formula & symmetry & system & method & remark & result \\
\hline
CdZnTe₂(001) contacted by NiSi & - & - & r2SCAN & - & γ_int 1.33 J/m² \\
monoclinic RbSnI₂Br & P2₁/m & - & r²SCAN+rVV10 & - & main component V_zz of the EFG tensor at I 28.3 ×10²¹ V/m²; EFG asymmetry parameter η at the I site 0.55; size of the I NMR quadrupolar coupling C_Q 471 MHz; highest I NQR frequency 134 MHz; main component V_zz of the EFG tensor at Br 30.1 ×10²¹ V/m²; EFG asymmetry parameter η at the Br site 0.06 \\
YNb2Ru5B2 & Cmmm & - & r2SCAN & - & ΔE_f -0.53 eV atom⁻¹ \\
triclinic Co(SO₄)₂ & P1 & - & r²SCAN+U & - & elastic tensor component C45 -2.6 GPa; elastic tensor component C46 -0.1 GPa; elastic tensor component C56 2.6 GPa \\
monoclinic CsAgTiO₃ & C2/c & - & HSE06 & - & calculated band gap 3.27 eV \\
monoclinic AsSe₂ & C2/m & - & r²SCAN+rVV10 & - & elastic tensor component C46 -4.0 GPa \\
amorphous Al80B20 oxynitride with 13% N & - & - & r2SCAN & a learned potential made the glass & low-frequency dielectric constant 7.990 \\
tetragonal ZrTi₂Mn & P4/mmm & - & r2SCAN & - & G 47.0 GPa; elastic modulus 126 GPa; negative ratio of transverse to axial strain 0.34; mass per unit volume 6.04 g cm⁻³; bulk modulus of elasticity 125 GPa; A_U 0.68 \\
Mg5SeS4 & I4/mmm & holes & HSE06 + SOC & - & largest ratio of power factor to scattering time at 300 K 11 ×10¹⁰ W/(m K² s); largest ratio of power factor to scattering time at 600 K 33 ×10¹⁰ W/(m K² s); largest ratio of power factor to scattering time at 900 K 56 ×10¹⁰ W/(m K² s) \\
tetragonal TiRh₄Zn₂Ge & P4/mmm & P4/mmm-type order, 100% pairs of dissimilar atoms & SevenNet-l3i5 (machine-learned potential) & - & average volume per atom 14.0 Å3/atom \\
monoclinic LaMoO₄Br & Pc & - & r2SCAN & - & elastic tensor component C44 53.9 GPa; elastic tensor component C55 25.4 GPa; elastic tensor component C66 17.7 GPa; elastic tensor component C15 0.1 GPa; elastic tensor component C25 -0.3 GPa; elastic tensor component C35 0.0 GPa \\
rhombohedral antimony & R3̄m & under +3.38% shear between [11̄00] and [0001] & PET-OMAD-S (machine-learned potential) & - & E_strained − E_unstrained 3.268 meV per atom; shear stress component 1.026 GPa \\
trigonal CsLiTiCl₆ & P312 & - & r²SCAN+rVV10 & - & main component V_zz of the EFG tensor at Cs -7.98 ×10²¹ V/m²; EFG asymmetry parameter η at the Cs site 0.00; size of the Cs NMR quadrupolar coupling C_Q 0.662 MHz; highest Cs NQR frequency 0.142 MHz; main component V_zz of the EFG tensor at Li 0.00 ×10²¹ V/m²; main component V_zz of the EFG tensor at Ti -0.25 ×10²¹ V/m² \\
monoclinic Ba₅Nb₂O₉(O₂) & C2/c & - & r2SCAN & - & E_above_hull 0.0 meV per atom; cohesive energy (E_coh) 5.99 eV atom⁻¹; mass per unit volume 5.97 g cm⁻³ \\
monoclinic Sn₂PtS₆ & C2/m & -0.5% biaxial strain parallel to (001) & HSE06+D3 & - & a 13.29 Å; b 3.590 Å; c-axis length 8.521 Å; mass per unit volume 5.288 g cm⁻³; average nearest-neighbor distance 2.448 Å; shortest Sn nearest-neighbour distance 2.535 Å \\
triclinic AgPd(CO₃)₂ & P1̄ & - & r2SCAN & - & minimum carbon–oxygen bond distance d_min 1.26 Å; minimum palladium–oxygen bond distance d_min 2.05 Å; minimum silver–oxygen bond distance d_min 2.37 Å \\
orthorhombic NbGa₂ & Pnma & - & r2SCAN & - & avg. Im ε_inter for λ from 800 to 2500 nm 30 \\
orthorhombic Ru₃Al₂Ge & Cmmm & - & r2SCAN & - & interband imaginary permittivity ε″ at 3 eV 14; interband imaginary permittivity ε″ at 5 eV 6.5 \\
monoclinic Sr₂TaN₃ & C2/c & - & r2SCAN & - & compression modulus 76 GPa \\
tetragonal Cd₂SnGeP₄ & I4̄ & - & HSE06 & - & average volume per atom 24.0 Å3/atom \\
NaRa2ReO6 & Fm-3m & - & r²SCAN shifted to the HSE06 gap & - & long-wavelength limit of the optical refractive index n_∞ 2.15; electronic contribution to the dielectric constant 4.64; refractive index n (λ = 589 nm) 2.25; V_d 16; photon energy at which the direct absorption coefficient reaches 1 μm⁻¹ 3.70 eV; calculated absorption onset relative to the band gap 0.35 eV \\
TaNi₂P₂ & - & (112̄0) surface slab, with a thickness of about 15 Å, orientation given in the ordered crystal's own axes & PBEsol & - & DOS near E_F (about ±0.2 eV) 0.566 states/eV per atom \\
monoclinic Cs₅BiMo₄O₁₆ & C2/c & substitutional Nb on the Mo site, Wyckoff position 8f (0.21, 0.31, 0.64) & r²SCAN with HSE06 band edges & further charges may be stable & ZPL energy for electron capture by the 0 charge state 3.37 eV; reorganisation energy λ for electron capture by a centre of charge 0 0.99 eV; average phonon energy for electron capture in charge state 0 62 meV; classical energy barrier to non-radiative electron capture by the defect in charge state 0 1.42 eV; emission maximum assuming radiative electron capture by a center of charge 0 2.38 eV; FWHM at 300 K of the luminescence from electron capture by a centre of charge 0 0.64 eV \\
monoclinic LuScCCl₂ & P2/m & - & SevenNet-l3i5+D3(BJ) (machine-learned potential) & - & average volume per atom 19.2 Å3/atom \\